* In₀.₈₇₅Al₀.₁₂₅Sb/In₀.₉₃₇₅Ga₀.₀₆₂₅Sb heterojunction grown on InSb(001): HSE06 with spin–orbit coupling (remark: a layer has next to no gap) electron barrier from the first layer into the second -0.168 eV, hole barrier from the first layer into the second -0.041 eV, theoretical first layer's gap 0.234 eV, theoretical second layer's gap 0.025 eV
* AgNbO3/SrHf0.25Sn0.75O3 on GdScO3(001): a dielectric-dependent hybrid with spin–orbit coupling (remark: this method failed a lab check: barrier for electrons) electron barrier from the first layer into the second 1.88 eV
* In₀.₁₂₅Al₀.₈₇₅As₀.₅P₀.₅/Al₀.₇₅Ga₀.₂₅As₀.₃₇₅P₀.₆₂₅ heterojunction grown on GaAs(001): HSE06 with spin–orbit coupling electron barrier from the first layer into the second -0.025 eV, hole barrier from the first layer into the second -0.056 eV, theoretical first layer's gap 1.953 eV, theoretical second layer's gap 1.872 eV
* Si0.75Ge0.25/Si0.03125Ge0.96875 on Si0.75Ge0.25(001): HSE06 with spin–orbit coupling electron barrier from the first layer into the second 0.331 eV, hole barrier from the first layer into the second -0.748 eV, theoretical first layer's gap 1.020 eV, theoretical second layer's gap 0.603 eV
* Cd0.125Zn0.875O/ZnO on Cd0.1875Zn0.8125O(0001): HSE06 with spin–orbit coupling electron barrier from the first layer into the second 0.254 eV, theoretical first layer's gap 2.15 eV, theoretical second layer's gap 2.47 eV
* Si₀.₆₂₅Ge₀.₃₇₅/Si₀.₅Ge₀.₅ heterojunction grown on Ge(001): HSE06 with spin–orbit coupling electron barrier from the first layer into the second 0.122 eV, hole barrier from the first layer into the second -0.0567 eV, theoretical first layer's gap 0.602 eV, theoretical second layer's gap 0.668 eV
* In₀.₈₁₂₅Ga₀.₁₈₇₅As/AlSb heterojunction grown on Al₀.₅Ga₀.₅Sb(001): HSE06 with spin–orbit coupling electron barrier from the first layer into the second 1.406 eV, hole barrier from the first layer into the second -0.074 eV, theoretical first layer's gap 0.169 eV, theoretical second layer's gap 1.500 eV
* LaAl₀.₂₅Y₀.₇₅O₃/LaScO₃ heterojunction grown on LaScO₃(001): a dielectric-dependent hybrid with spin–orbit coupling (remark: this method failed a lab check: barrier for electrons) electron barrier from the first layer into the second -0.551 eV
* Si/Si0.65625Ge0.34375 on Si0.9375Ge0.0625(001): HSE06 with spin–orbit coupling electron barrier from the first layer into the second 0.154 eV, hole barrier from the first layer into the second -0.332 eV, theoretical first layer's gap 1.083 eV, theoretical second layer's gap 0.904 eV
* InAs/AlAs on In0.9625Ga0.0375P(001): HSE06 with spin–orbit coupling electron barrier from the first layer into the second 0.791 eV, hole barrier from the first layer into the second 0.557 eV, theoretical first layer's gap 0.317 eV, theoretical second layer's gap 1.67 eV
* Al₀.₆₈₇₅Ga₀.₃₁₂₅As₀.₆₈₇₅P₀.₃₁₂₅/AlAs₀.₅₆₂₅P₀.₄₃₇₅ heterojunction grown on GaAs₀.₃₇₅P₀.₆₂₅(001): HSE06 with spin–orbit coupling electron barrier from the first layer into the second -0.180 eV, hole barrier from the first layer into the second 0.267 eV, theoretical first layer's gap 1.855 eV, theoretical second layer's gap 1.942 eV
* PbHf₀.₅Ti₀.₅O₃/Ba₀.₅Sr₀.₅HfO₃ heterojunction grown on Ba₀.₅Sr₀.₅HfO₃(001): a dielectric-dependent hybrid with spin–orbit coupling (remark: this method failed a lab check: barrier for electrons) electron barrier from the first layer into the second 1.614 eV